Calculated properties

compound; space group; system; functional; surface electron affinity [eV]
monoclinic Bi3SeS3; P21/m, No. 11; (010) surface, film 7.7 angstroms in thickness; HSEsol; 4.00